Calculated properties

| formula | symmetry | theory | result |
|---|---|---|---|
| Sc3I7Cl | Cm, monoclinic | r2SCAN+rVV10 | zz component of the Cl electric-field-gradient tensor in its principal axis system -2.46 ×10²¹ V/m²; Cl quadrupolar asymmetry parameter η_Q 0.01; unsigned quadrupole coupling constant (QCC) of Cl 4.86 MHz; highest Cl NQR frequency 2.43 MHz |
| YRuB4 | Pbam | r2SCAN | atomic volume 10.1 Å³/atom |